Calculated properties

Formula, Symmetry, Theory, Atomic volume [Å^3/atom]
TaO5N, #113, r2SCAN+rVV10, 14
Sc4Ru3Fe, I4/mmm, r2SCAN meta-GGA, 17